Calculated properties

Formula & Space group & System & Theory & Electron-phonon resistivity at 300 K [micro-ohm cm] \\
\hline
TiCu3Zn4 & P4/mmm & - & DFT-PBEsol & 22 \\
Sc6Ru5Si & Cmmm, orthorhombic & - & DFT-r2SCAN & 13 \\
LaYGaZn & F-43m, cubic & on the lattice of LaYGaAl & DFT-PBEsol & 69 \\
TaCuGa2 & P4/mmm, tetragonal & - & DFT-r2SCAN & 8 \\
Ni2Pt & Cmcm, orthorhombic & - & DFT-PBEsol & 4 \\
Heusler Ru2MnSi & Fm-3m, cubic & - & DFT-PBEsol & 35 \\
antiperovskite Mn3PdN & Pm-3m, cubic & - & DFT-PBEsol & 71 \\
ThAu2 & P6/mmm & - & PBEsol + spin-orbit coupling & 22 \\